{"formula": "Cmcm ZrGe2(010) on R-3m YOF(0001)", "xc": "r2SCAN+rVV10", "shortest distance across [Å]": 2.30, "interface dipole [eV]": 0.97}
{"formula": "LaO8V2Y", "sg": "#119", "xc": "r2SCAN meta-GGA", "remark": "doubtful", "hole mass (harmonic mean over directions) [m_e]": 4.186}
{"formula": "Ge3SeTe2", "sg": "#59", "xc": "r2SCAN + SOC", "remark": "The undoped crystal's own electrons and holes change the coefficient by 10 μV/K or more up to 10¹⁹ per cm³ at 600 K and up to 10²⁰ at 900 K, and the second set's often at heavier doping and lower temperature too. Those values hang on the gap, and on giving electrons and holes the same relaxation time. r2SCAN usually makes a gap too narrow. HSE06 gives these bands a gap of 0.44 eV", "undoped Seebeck coefficient (c, 300 K) [μV/K]": -302, "undoped Seebeck coefficient (c, 600 K) [μV/K]": -156}
{"formula": "Mo2GaC(0001) deposited on SiS2(100), coincidence cell 2", "xc": "r2SCAN+rVV10", "shortest distance across [Å]": 2.35, "interface dipole [eV]": -0.727}
{"formula": "CuMnS2", "sg": "#8", "xc": "r2SCAN meta-GGA", "mean Bader charge (Cu) [e]": 0.57, "mean Bader charge (Mn) [e]": 1.21, "mean Bader charge (S) [e]": -0.89}
{"formula": "YAl2CmO6", "sg": "#44", "xc": "r2SCAN meta-GGA", "effective density of valence states at 300 K [per cm³]": 2.5e+19, "distance to the next valence band of its spin [eV]": 0.15, "distance to the valence top of the other spin [eV]": 1.01}
{"formula": "Ba2F2Fe2OSe2", "sg": "#139", "case": "(100) facet, thickness t = 6.2 Å", "xc": "HISS", "calculated band gap [eV]": 0.00}
{"formula": "La3Y", "sg": "#139", "xc": "r2SCAN meta-GGA", "energy of formation [eV per atom]": 0.03}
{"formula": "AgGaMg2Te4", "sg": "#121", "case": "n-type conduction", "xc": "HSE06 + SOC", "Seebeck coefficient at 900 K (doping 1e+18 per cm³) [μV/K]": -564, "Seebeck coefficient at 900 K (doping 1e+19 per cm³) [μV/K]": -370, "Seebeck coefficient at 900 K (doping 1e+20 per cm³) [μV/K]": -200, "Seebeck coefficient at 900 K (doping 1e+21 per cm³) [μV/K]": -81}
{"formula": "TlFe2Cl8", "sg": "C2/m", "xc": "r2SCAN+U+rVV10", "electron density of states mass [m_e]": 4.9, "effective density of conduction states at 300 K [per cm³]": 2.7e+20, "distance to the next conduction band of its spin [eV]": 0.85, "hole mass [m_e]": 3.6, "hole density of states mass [m_e]": 4.3, "effective density of valence states at 300 K [per cm³]": 2.2e+20}
{"formula": "BBa2Cl17Zr6", "sg": "#87", "xc": "r2SCAN+rVV10", "rms displacement along one axis at 298 K (Ba) [Å]": 0.152, "rms displacement along one axis at 298 K (Zr) [Å]": 0.095, "rms displacement along one axis at 298 K (B) [Å]": 0.092, "rms displacement along one axis at 298 K (Cl) [Å]": 0.134}
{"formula": "AsORuSm", "sg": "#129", "xc": "r2SCAN meta-GGA", "quadrupole coupling size (As) [MHz]": 45.7, "highest NQR line (As) [MHz]": 22.8, "field gradient Vzz (O) [×10²¹ V/m²]": 0.26, "field gradient's asymmetry (O)": 0.00, "quadrupole coupling size (O) [MHz]": 0.163, "highest NQR line (O) [MHz]": 0.049}
{"formula": "HfPd9Cu2", "sg": "P4/mmm", "xc": "r2SCAN meta-GGA", "volume [Å³ per atom]": 14.8}
{"formula": "SrMo2TeO9", "sg": "P21", "xc": "HSE06 hybrid DFT", "calculated band gap [eV]": 4.04}
{"formula": "Y2CSe", "sg": "P63/mmc", "case": "(10-11) surface", "xc": "r2SCAN+rVV10", "surface energy [J/m²]": 1.46}
{"formula": "CuK6O8Si2", "sg": "#2", "xc": "r2SCAN and HSE06", "strongest infrared line [cm-1]": 902, "strongest infrared line's intensity [km/mol]": 1514, "total infrared intensity [km/mol]": 6545, "highest polar longitudinal frequency [cm-1]": 993}
{"formula": "Ca3IrO6", "sg": "#148", "xc": "r2SCAN meta-GGA", "mean Bader basin volume (Ca) [Å³]": 12.0, "mean Bader basin volume (Ir) [Å³]": 10.7, "mean Bader basin volume (O) [Å³]": 15.2}
{"formula": "AlInNi", "sg": "#216", "xc": "HISS", "remark": "doubtful", "density of states within about 0.4 eV of the Fermi level [states/eV per atom]": 0.296}
{"formula": "ordered Hg0.25Zn0.75S", "sg": "#31", "case": "holes", "xc": "HSE06 + SOC", "highest power factor over relaxation time (300 K) [×10¹⁰ W/(m K² s)]": 9.4, "highest power factor over relaxation time (600 K) [×10¹⁰ W/(m K² s)]": 30, "highest power factor over relaxation time (900 K) [×10¹⁰ W/(m K² s)]": 50}
{"formula": "F13Ti2", "sg": "#2", "xc": "r2SCAN+rVV10", "calculated whole band gap of the insulating spin [eV]": 3.03}
{"formula": "C6Ca3FeMg2O18", "sg": "#2", "xc": "r2SCAN+U", "elastic constant (C11) [GPa]": 196, "elastic constant (C12) [GPa]": 75.6, "elastic constant (C13) [GPa]": 77.0, "elastic constant (C22) [GPa]": 118, "elastic constant (C23) [GPa]": 57.5, "elastic constant (C33) [GPa]": 199}
{"formula": "amorphous Fe–Ta–B (72 at.% Fe, 9 at.% Ta and 19 at.% B)", "xc": "r2SCAN meta-GGA", "remark": "a learned potential made the glass", "density [g/cm³]": 8.72}
{"formula": "CuGe3NiO8", "sg": "#8", "case": "(100)-plane biaxial strain: -2.25%", "xc": "DFT (PBEsol)", "lowest optical phonon at the zone centre (negative if imaginary) [cm⁻¹]": 151.2}
{"formula": "CV2", "sg": "#62", "case": "(100) facet, terminated by V over C", "xc": "r2SCAN meta-GGA", "work function [eV]": 3.33}